1. Hf2SnS5Te (P3m1): r²SCAN+D3(BJ) cell volume V (9 atoms) 213.6 Å³
2. AlTi4N2 (Cmcm): r2SCAN cell volume V 350.3 Å³, number of formula units Z 4